{"compound": "ReNCl₄", "space_group": "I4", "method": "the Bethe-Salpeter equation (on r2SCAN's bands)", "total oscillator strength per unit volume of the lowest-energy bright exciton [per nm³]": 3.52, "ΔEST [meV]": 515.8, "polarization-maximized oscillator strength of the lowest bright excitonic transition [per nm³]": 5.3, "lowest singlet exciton binding energy from the Bethe–Salpeter equation [eV]": 0.891, "E(first bright exciton) − E(S1) [meV]": 360}
{"compound": "thorianite (ThO₂)", "method": "the Bethe-Salpeter equation (on r2SCAN's bands)", "total oscillator strength per unit volume of the lowest-energy bright exciton [per nm³]": 1.34, "ΔEST [meV]": 234.9, "lowest singlet exciton binding energy from the Bethe–Salpeter equation [eV]": 0.630, "E(first bright exciton) − E(S1) [meV]": 183}